First-principles data

CuNiSe3 (C2/m) was studied in r²SCAN, where its states at the Fermi level per eV per atom of its element (Cu 3d) equals 0.26, its states at the Fermi level per eV per atom of its element (Ni 3d) equals 0.23 and its states at the Fermi level per eV per atom of its element (Se 4p) equals 0.38. Within r²SCAN, Zn<sub>2</sub>RuY<sub>3</sub> (P4/mmm, tetragonal) is found to have a states at the Fermi level per eV per atom of its element (Y 4d) of 0.81, a states at the Fermi level per eV per atom of its element (Ru 4d) of 0.46 and a states at the Fermi level per eV per atom of its element (Zn 3d) of 0.016. Hf<sub>2</sub>YP<sub>3</sub> (P-3m1, trigonal) was studied in r²SCAN, where its states at the Fermi level per eV per atom of its element (Y 4d) equals 0.34, its states at the Fermi level per eV per atom of its element (Hf 5d) equals 0.50 and its states at the Fermi level per eV per atom of its element (P 3p) equals 0.11. CoTi<sub>2</sub>Zr (Pnma, orthorhombic) was studied in r²SCAN, where its states at the Fermi level per eV per atom of its element (Zr 4d) equals 1.00, its states at the Fermi level per eV per atom of its element (Ti 3d) equals 0.91 and its states at the Fermi level per eV per atom of its element (Co 3d) equals 0.47. Ti<sub>3</sub>TeSe<sub>6</sub> (P-3m1, trigonal) was studied in r2SCAN+rVV10, where its states at the Fermi level per eV per atom of its element (Ti 3d) equals 0.33, its states at the Fermi level per eV per atom of its element (Te 5s) equals 0.013, its states at the Fermi level per eV per atom of its element (Te 5p) equals 1.40 and its states at the Fermi level per eV per atom of its element (Se 4p) equals 0.095. Co<sub>4</sub>La<sub>8</sub>Sr (I4/m, tetragonal) was studied in r²SCAN, where its states at the Fermi level per eV per atom of its element (Sr 4d) equals 0.97, its states at the Fermi level per eV per atom of its element (La 5d) equals 0.84, its states at the Fermi level per eV per atom of its element (La 4f) equals 0.078 and its states at the Fermi level per eV per atom of its element (Co 3d) equals 0.26. Within r²SCAN, AgCu<sub>3</sub>Ca<sub>2</sub>As<sub>4</sub> (P-4m2, tetragonal) is found to have a states at the Fermi level per eV per atom of its element (Ca 3d) of 0.15, a states at the Fermi level per eV per atom of its element (Cu 3d) of 0.19, a states at the Fermi level per eV per atom of its element (Ag 4d) of 0.12, a states at the Fermi level per eV per atom of its element (As 4s) of 0.027 and a states at the Fermi level per eV per atom of its element (As 4p) of 0.47. Hf2Co2In (Immm) was studied in r²SCAN, where its states at the Fermi level per eV per atom of its element (Hf 5d) equals 0.72, its states at the Fermi level per eV per atom of its element (Co 3d) equals 0.41, its states at the Fermi level per eV per atom of its element (In 5s) equals 0.013 and its states at the Fermi level per eV per atom of its element (In 5p) equals 0.25. SnIn<sub>2</sub>Ba<sub>2</sub> (C2/m, monoclinic) was studied in r²SCAN, where its states at the Fermi level per eV per atom of its element (Ba 5d) equals 0.40, its states at the Fermi level per eV per atom of its element (In 5s) equals 0.025, its states at the Fermi level per eV per atom of its element (In 5p) equals 0.41, its states at the Fermi level per eV per atom of its element (Sn 5s) equals 0.014 and its states at the Fermi level per eV per atom of its element (Sn 5p) equals 0.19. Y<sub>4</sub>CPS<sub>2</sub> (P2/m, monoclinic) was studied in r²SCAN, where its states at the Fermi level per eV per atom of its element (Y 4d) equals 0.32, its states at the Fermi level per eV per atom of its element (C 2p) equals 0.073, its states at the Fermi level per eV per atom of its element (P 3p) equals 0.060 and its states at the Fermi level per eV per atom of its element (S 3p) equals 0.048. Within r2SCAN+rVV10, MgSnSb (P21/m) is found to have a states at the Fermi level per eV per atom of its element (Sn 5s) of 0.051, a states at the Fermi level per eV per atom of its element (Sn 5p) of 0.24, a states at the Fermi level per eV per atom of its element (Sb 5s) of 0.007 and a states at the Fermi level per eV per atom of its element (Sb 5p) of 0.35. Within r²SCAN, Y2IrSi2 (P4/mbm) is found to have a states at the Fermi level per eV per atom of its element (Y 4d) of 0.75, a states at the Fermi level per eV per atom of its element (Ir 5d) of 0.36 and a states at the Fermi level per eV per atom of its element (Si 3p) of 0.13.